formula	symmetry	system	functional	remark	result
LiBaGaP₂(100) slab	C2/m	10.8 Å slab	DFT-HSE06	-	surface energy σ 0.90 J m⁻²
half-Heusler LiZnP	-	-	DFT-r2SCAN	-	bulk modulus 70 GPa
BiGaSe3	Ama2	-	r2SCAN+rVV10 shifted to the HSE06 gap	-	long-wavelength refractive index 3.01; electronic dielectric constant 9.04; n at 589 nm 3.51; birefringence in the long-wavelength limit 0.040; birefringence at a wavelength of 589 nm 0.138; direct-transition absorption onset at α = 1 × 10⁴ cm⁻¹ 2.26 eV
a-Si₀.₅₂Al₀.₃₆B₀.₁₂Ox	-	-	r2SCAN with HSE06's shift	a learned potential made the glass	calculated optical band gap E_g from the Tauc plot 6.733 eV; refractive index n at λ = 633 nm 1.502
CsNbB2O6	Pmn21	F on O's site, site 2a at 0 0.94 0.39	r2SCAN with HSE06 band edges	further charges may be stable; Its formation energy is below zero at every Fermi level, so either the crystal takes up this defect in bulk, or a competing phase that would limit it isn't listed	transition level ε(+1/0) measured from the VBM 3.70 eV
LaPaO₄	I4₁/amd	-	DFT-r2SCAN	-	volume per atom 14.0 Å^3/atom
V₄InAlC₂(112̄0) slab	P6̄m2	4.4 Å slab	HSEsol	-	DOS near E_F (about ±0.2 eV) 0.267 states/eV per atom
Nb2Co3Zn	P63/mmc	-	r2SCAN + spin-orbit coupling	-	MAE density -1.59 MJ/m³; magneto-crystalline anisotropy energy E_MCA -0.27 meV per magnetic atom; total spin magnetisation (μ₀M_spin) 0.93 T
FeP₄O₁₂	P2₁	-	r2SCAN+U shifted to the HSE06 gap	-	index of refraction along b at a wavelength of 589 nm 0.82; refractive index (589 nm, 30° from c) 1.60; refractive index for 589 nm light polarised at an angle of 20° to the a-axis 1.64
Cu₂HgSiSe₃S	Cm	F at the S position, at the allowed chemical potentials that minimize its formation energy	r2SCAN with HSE06 band edges	-	defect formation enthalpy with the Fermi energy at midgap 1.09 eV
Li₂VF₆	P4₂/mnm	-	r2SCAN+U	-	Weiss temperature θ_W 0.66 K
La₃CuO₆	Cmc2₁	-	DFT-r2SCAN	-	O 2p electron count per atom (filled states) 4.8; VBM-referenced center of mass of the occupied O 2p partial DOS -1.97 eV
C₈H₅NO₂	P1̄	-	r2SCAN+rVV10	-	bulk modulus 16 GPa
HfHTeCl	R3m	-	r2SCAN+rVV10	-	hole effective mass m_h* in the (001) plane 0.72 m0; hole effective mass along c 2.1 m0
TbHo3S6	P21/m	Zr on Tb's site	r2SCAN with HSE06 band edges	further charges may be stable	photoluminescence linewidth at 300 K for recombination of a valence-band hole with the defect in charge state 0 0.31 eV
Ba₂CaAl₂P₄	C2/m	vanadium at the Al position	r2SCAN+rVV10 with HSE06 band edges	-	0–0 transition energy for electron capture starting from charge state +1 0.65 eV; Franck–Condon relaxation energy on electron trapping by the +1 charge state 0.28 eV; avg. phonon energy (e⁻ capture at q = +1) 37 meV; lower bound to the Huang-Rhys S factor for electron capture at a centre in charge state +1 7.6; configuration-coordinate crossing-point barrier for electron capture by the +1 charge state 0.13 eV; E_em (radiative e⁻ capture, initial charge +1) 0.38 eV